With r2SCAN meta-GGA, we obtain for Sr2Ca (space group C2/m) a calculated band gap of 0.00 eV. Calculations on Cs₂CdCl₃I (space group I4mm, No. 107) with r2SCAN meta-GGA (remark: without LO-TO splitting) yield a highest zone-center phonon of 213 cm-1. Calculations on Sr6Sn2NF (space group Fm-3m) with r2SCAN+rVV10 yield a mean Bader charge (Sr) of 1.32 e, a mean Bader charge (Sn) of -2.48 e, a mean Bader charge (N) of -2.00 e and a mean Bader charge (F) of -0.92 e. With r2SCANh, we obtain for CaZn7Ge8Te8O48 (space group P312) a calculated band gap of 3.93 eV. Calculations on Rb₂W₂O₇ (space group Pbam, No. 55) with r2SCAN meta-GGA yield an energy above hull of 8 meV/atom, a cohesive energy of 5.77 eV/atom, a density of 6.40 g/cm³ and a formation energy with spin-orbit coupling of -2.371 eV/atom. With r2SCAN meta-GGA, we obtain for a (0001) slab of FeCo₅Ge₃ (space group P6₃/mcm, No. 193) a surface energy of 1.24 J/m2. Calculations on CaZn₃Fe₈O₁₆ (space group C2, No. 5) with r2SCAN+U yield a density of 5.05 g/cm³ and an energy above competing phases of 28 meV/atom. With HSE06 hybrid DFT, we obtain for C9H9NNaO7PS (space group P-1) a calculated least direct gap of 2.78 eV and a calculated band gap with spin-orbit coupling of 2.76 eV. Calculations on V₂MoNi (space group P4/mmm, No. 123) with r2SCAN meta-GGA yield an elastic constant (C11) of 313 GPa, an elastic constant (C12) of 130 GPa, an elastic constant (C13) of 167 GPa, an elastic constant (C33) of 314 GPa, an elastic constant (C44) of 95.0 GPa and an elastic constant (C66) of 96.5 GPa. Calculations on Ni₂Pt₂GeSi (space group P4mm, No. 99) with r2SCAN meta-GGA yield a calculated band gap of 0.00 eV. With r2SCAN meta-GGA, we obtain for MnCo₃Ga₄ (space group P4/mmm, No. 123) an electrons per atom (filled shells, Mn 3d) of 5.8, a band centre from the Fermi level (filled shells, Mn 3d) of -2.54 eV, an electrons per atom (filled shells, Co 3d) of 8.0, a band centre from the Fermi level (filled shells, Co 3d) of -1.84 eV, an electrons per atom (filled shells, Ga 4s) of 1.1 and a band centre from the Fermi level (filled shells, Ga 4s) of -7.74 eV. With r2SCAN meta-GGA, we obtain for Na substituting for Ti in Ti6Ir7Al16 (space group Fm-3m) (1 in 6) a density of states within about 0.4 eV of the Fermi level of 0.531 states/eV per atom.